Computed values

crystal, space group, functional, T_ord (mean field) [K], Curie–Weiss temperature [K], magnon band width [meV], maximum magnon velocity v_max [km s⁻¹]
Al2Ag5F12, No. 12, r2SCAN, 47, -47, 25, 21